self-consistent phonons (a learned potential corrected by r2SCAN, on DFT's structure as the potential relaxed it when warm) run on CsBa3SnBi (R3m), temperature: 600 finished: SCPH vibrational entropy S_vib at 600 K (r2SCAN-corrected potential) = 440.4 J/(mol K), SCPH stabilisation temperature with a machine-learned force field corrected to the r2SCAN level = 0.0 K, degree of anharmonicity σ at 600 K from SCPH with a machine-learned potential corrected to r2SCAN, neglecting zero-point vibrations = 0.38